[GGA-PBEsol] V7Ge (space group I4/mmm), (100) face, 8.4 Å thick: workfunction = 4.6 eV
[r²SCAN] cubic Laves phase EuAl2, (110) face, terminated by half a layer of Al, with EuAl beneath: workfunction = 3.7 eV
[DFT-LDA] SrMg2PtIn (space group I4mm), (100) face, 10.9 Å thick: workfunction = 2.9 eV
[r²SCAN] FeZn (space group P4/mmm), (100) surface: workfunction = 4.2 eV
[OFR2] HfTi4MoN6 (space group C2/m), (100) face, 13.6 Å thick: workfunction = 3.4 eV
[r2SCAN+rVV10] Sr6Bi3O2 (space group I4/mmm), (101) face, Sr-terminated, with O beneath: workfunction = 3.1 eV
[r²SCAN] Heusler Co2MnSb (space group Fm-3m), (100) surface, ending in 2 Co over MnSb: workfunction = 4.2 eV
[r²SCAN] A15 Nb3Al, (111) face, terminated by 3 Nb, with Al beneath: workfunction = 3.7 eV
[r²SCAN] rock-salt ScAs (space group Fm-3m), (111) face, terminated by half a layer of As, with Sc beneath: workfunction = 5.5 eV
[HSE] Ti2V3C4 (space group C2/m), (001) face, 19.0 Å thick: workfunction = 3.1 eV
[r²SCAN] La2Fe2O7 (space group Fd-3m), (111) face, terminated by 3 O, with LaFe3 beneath: workfunction = 4.5 eV
[r2SCAN+rVV10] In3Se2 (space group Fdd2), (101) surface, ending in Se over 2 In: workfunction = 4.6 eV